First-principles data

r2SCAN+rVV10 run on triclinic C12H8CuN5S2 (P-1) finished: unit-cell volume (Z = 2) = 639.5 Å³
PBEsol run on rhombohedral BiLiSe3 (R-3c) finished: conventional cell volume (hexagonal axes) = 744.9 Å³, number of atoms in the cell = 30, volume per atom = 24.83 Å³